Formula; Space group; Method; Conventional cell volume (hexagonal axes) [Å³]; Number of atoms in the cell; Volume per atom [Å³]
rhombohedral cesium indium actinium iodide (CsIn2AcI6); R3; r²SCAN+rVV10; 1506; 30; 50.20